Simulation summary

Formula  Space group  Functional  Magnetic moment [μB per formula unit]
Mg₂Zn₃Te₅  C2  DFT-r2SCAN  0.00
Co₈Cu  I4/mmm  BEEF-vdW  13.12
KAl₇Si₂F₃₀  R3̄m  DFT-r2SCAN  0.00
In₂GeTe₄  I4̄  HSEsol  0.00